Computed values

According to r2SCAN+rVV10 with HSE06 band edges, Te on Se's site in Ag2SnTeSe2 (Cmc21) (in the growth that favours it most) has a formation energy with Fermi level at valence band top (charge 0) of -0.01 eV and a formation energy with Fermi level at valence band top (charge -2) of 2.33 eV.
At the r2SCANh level, TlCu2TaS4 (Ama2) shows a formation energy of -0.80 eV per atom.